First-principles data

When Ag3PuBr8 (space group R-3m) is calculated with r2SCAN+rVV10, the net magnetization is 0.10 T and the spin polarization ratio at the Fermi level is 94 %.

When Ba8AgGe2 (space group C2/m) is calculated with r2SCAN meta-GGA, the net magnetization is 0.036 T and the spin polarization ratio at the Fermi level is -9 %.

When Ag2Pt2O7 (space group Fd-3m) is calculated with r2SCAN meta-GGA, the net magnetization is 0.093 T and the spin polarization ratio at the Fermi level is -68 %.

When Sr3Th2NpN6 (space group C2/m) is calculated with r2SCAN meta-GGA, the net magnetization is 0.16 T.